With r2SCAN meta-GGA, we obtain for ordered SnSe₀.₆Te₀.₄ in Immm a unit-cell volume (20 atoms) of 586.0 Å³.
With DFT (PBE), we obtain for Si2CGe in R3m a cell volume (hexagonal axes) of 194.4 Å³ and a number of atoms in the cell of 12.
Calculations on ε-InSe in P-6m2 with PET-OMAD-S+D3(BJ) (machine-learned potential) yield a unit-cell volume of 218.6 Å³ and a number of formula units Z of 4.
With r2SCAN meta-GGA, we obtain for ordered HgTe₀.₇₅S₀.₂₅ in P-43m a conventional cell volume of 264.0 Å³, a number of atoms in the cell of 8 and a volume per atom of 33.00 Å³.
Calculations on Ti₆Ni₂N in C2/m with DFT (PBEsol) yield a unit cell volume (Z = 2) of 246.4 Å³ and a volume per atom of 13.69 Å³.
Calculations on sodium nitrate (NaNO₃) in R32 with r2SCAN meta-GGA yield a volume of the conventional unit cell (hexagonal axes) of 189.5 Å³, a number of atoms in the cell of 15 and a volume per atom of 12.63 Å³.
With r2SCAN meta-GGA, we obtain for MgZn₂S₃ in P-4m2 a conventional cell volume of 246.7 Å³ and a number of atoms in the cell of 12.
With r2SCAN meta-GGA, we obtain for Cu₂Pd₃Se₄ in P2₁ a unit cell volume of 334.8 Å³, a number of atoms in the cell of 18 and a volume per atom of 18.60 Å³.
Calculations on V₆GaSb in Amm2 with r2SCAN meta-GGA yield a cell volume V of 229.6 Å³, a number of formula units Z of 2 and a volume per atom of 14.35 Å³.
Calculations on HgZn₃Se₂Te₂ in Pm with MACE-MPA-0 (machine-learned potential) yield a unit-cell volume of 225.8 Å³ and a number of formula units Z of 1.
Calculations on VTc₂Ge in Fm-3m with r2SCAN meta-GGA yield a unit cell volume (Z = 4) of 219.0 Å³.
Calculations on KMnP in P4/nmm with DFT (PBE) (remark: not the ground state) yield a cell volume of 153.5 Å³ and a number of formula units Z of 2.
With SevenNet-l3i5 (machine-learned potential), we obtain for BaPbZrNbO₆ in Pmm2 a unit-cell volume (Z = 1) of 147.3 Å³.
With HSE06 hybrid DFT, we obtain for InGa2AlO6 in Pna21 a unit cell volume of 426.0 Å³ and a number of formula units Z of 4.
Calculations on ZrCuGe₂ in P4/nmm with r²SCAN+rVV10 yield a unit cell volume of 130.6 Å³, a number of atoms in the cell of 8 and a volume per atom of 16.33 Å³.
Calculations on alpha-tin(II) sulfide with r2SCAN meta-GGA yield a volume of the conventional unit cell of 204.2 Å³, a number of formula units Z of 4 and a volume per atom of 25.52 Å³.